r2SCAN with HSE06 band edges predicts that a Si atom occupying a Ga lattice site in CuZnGaSe3 [Cm] (in the growth that favours it most) has a formation energy (charge +1, Fermi level at VBM) of 0.10 eV, a formation energy (charge 0, Fermi level at VBM) of 1.27 eV and a formation energy (charge -1, Fermi level at VBM) of 2.76 eV.
r2SCAN with HSE06 band edges gives a vacancy on the Ga sublattice in chalcopyrite silver gallium selenide (in the growth that favours it most) a formation energy (charge +2, Fermi level at VBM) of 1.89 eV, a formation energy (charge +1, Fermi level at VBM) of 2.12 eV, a formation energy (charge -2, Fermi level at VBM) of 3.17 eV and a formation energy (charge -3, Fermi level at VBM) of 4.39 eV.
r2SCAN with HSE06 band edges predicts that a vacancy on the Ca sublattice in takedaite (calcium orthoborate) (in the growth that favours it most) (remark: further charges may be stable) has a formation energy (charge +2, Fermi level at VBM) of 3.27 eV, a formation energy (charge 0, Fermi level at VBM) of 4.52 eV, a formation energy (charge -1, Fermi level at VBM) of 4.68 eV and a formation energy (charge -2, Fermi level at VBM) of 6.61 eV.
r2SCAN with HSE06 band edges predicts that B vacancy in BN [F-43m] (in the growth that favours it most) (remark: further charges may be stable) has a formation energy (charge -2, Fermi level at VBM) of 11.57 eV and a formation energy (charge -3, Fermi level at VBM) of 15.81 eV.
r2SCAN+rVV10 with HSE06 band edges gives a Li atom occupying a Ca lattice site in B1 calcium selenide (in the growth that favours it most) (remark: further charges may be stable) a formation energy (charge +1, Fermi level at VBM) of 1.80 eV, a formation energy (charge 0, Fermi level at VBM) of 1.17 eV and a formation energy (charge -1, Fermi level at VBM) of 1.49 eV.
r2SCAN with HSE06 band edges predicts that a Zr atom occupying an Y lattice site in Y3Au3Sb4 [I-43d] (in the growth that favours it most) (remark: further charges may be stable) has a formation energy (charge +1, Fermi level at VBM) of 0.11 eV and a formation energy (charge 0, Fermi level at VBM) of 1.08 eV.
r2SCAN with HSE06 band edges predicts that Sn on Sb's site in half-Heusler YPdSb [F-43m] (in the growth that favours it most) (remark: Its formation energy is below zero at every Fermi level, so either the crystal takes up this defect in bulk, or a competing phase that would limit it isn't listed) has a formation energy (charge 0, Fermi level at VBM) of -0.11 eV and a formation energy (charge -1, Fermi level at VBM) of -0.10 eV.
r2SCAN with HSE06 band edges gives interstitial Se in CaGa2Se4 (calcium selenogallate) [Fddd] (in the growth that favours it most) a formation energy (charge +2, Fermi level at VBM) of -0.53 eV, a formation energy (charge +1, Fermi level at VBM) of 0.56 eV, a formation energy (charge 0, Fermi level at VBM) of 1.11 eV, a formation energy (charge -1, Fermi level at VBM) of 3.32 eV and a formation energy (charge -2, Fermi level at VBM) of 4.80 eV.